Calculated properties

- Fe2LaGeP [I4mm, No. 107]: DFT-r2SCAN net spin moment 0.00 μ_B/atom
- GaNi [C2/m, No. 12]: DFT-r2SCAN calculated energy band gap 0.00 eV
- InIrMg4 [C2/c, No. 15]: DFT-r2SCAN E_f -0.22 eV per atom
- RuB [Immm]: r2SCAN+rVV10 (remark: doubtful: it includes the strain energy of another functional's geometry) E_f -0.35 eV per atom
- GaIr2Nb [I4/mmm, No. 139]: DFT-PBEsol wavenumber of the lowest-lying optical phonon at the Brillouin zone centre (negative if imaginary) 118.0 cm⁻¹
- CaSiTeO6 [P312, No. 149], absolute temperature 300 K: DFT-r2SCAN median vg of heat-carrying phonons along the κ_max direction 3.1 km/s, median relaxation time of heat-carrying phonons along the highest-κ direction 11 ps
- In2GaAlTe4 [C2], holes: r2SCAN + SOC (remark: The undoped crystal's own electrons and holes change the coefficient by 10 μV/K or more up to 10¹⁹ per cm³ at 600 K and up to 10²⁰ at 900 K, and the second set's often at heavier doping and lower temperature too. Those values, of which some even have their sign reversed, hang on the gap, and on giving electrons and holes the same relaxation time. r2SCAN usually makes a gap too narrow. HSE06 gives these bands a gap of 0.70 eV) 300 K Seebeck coefficient when doped to 1e+18 carriers per cubic centimeter 555 μV/K, 300 K Seebeck coefficient when doped to 1e+19 carriers per cubic centimeter 359 μV/K, 300 K Seebeck coefficient when doped to 1e+20 carriers per cubic centimeter 177 μV/K, 300 K Seebeck coefficient when doped to 1e+21 carriers per cubic centimeter 47 μV/K
- MgGeO3 ilmenite, antisite Mg on the Ge sublattice (Mg(Ge)): r2SCAN with HSE06 band edges (remark: further charges may be stable) (2-/1-) defect level above the top of the valence band 2.53 eV, (2-/1-) defect level below the bottom of the conduction band 3.41 eV
- GaAuHf4C2 [P-6m2, No. 187]: DFT-r2SCAN mean imaginary part of the interband dielectric function from 800 to 2500 nm 28
- PbHfB2O6 [R-3, No. 148]: DFT-r2SCAN ρ_calc 6.80 g/cc, energy relative to competing phases -4 meV per atom, atomisation energy per atom 6.59 eV per atom
- Ge2AsTe3 [Immm]: r2SCAN+rVV10 compression modulus 60 GPa
- Mn2Nb Laves phase(10-10) surface, outermost layer Mn, subsurface 2 Nb: DFT-r2SCAN out-of-plane displacement of outer manganese atoms (positive away from the slab centre) 0.12 Å